DFT results

| Compound | Symmetry | Functional | Result |
|---|---|---|---|
| tetragonal Al₃AuNi₄ | P4/mmm, no. 123 | PBEsol+DMFT | Sommerfeld constant 10.840 mJ/(mol K²) |
| ZrTaNb2Co2 | Fmm2 | r²SCAN | E above hull 81 meV per atom; cohesive energy 6.09 eV per atom; N(EF) 0.94 per eV per atom; bare electronic specific heat coefficient γ 13.26 mJ/(mol K²); crystal density 9.99 g/cc; E_form (SOC) -0.099 eV per atom |